DFT results

| Formula | Symmetry | Case | Theory | Binding energy of a single interstitial H atom [eV] | Partial atomic volume of a single added H atom [Å^3] | M_tot(host cell + one H atom) − M_tot(host cell) [Bohr magnetons] |
|---|---|---|---|---|---|---|
| orthorhombic Sc4Mg2HfTaAs8 | Cmmm | H_i center | r2SCAN | -0.86 | 4.9 | 0.00 |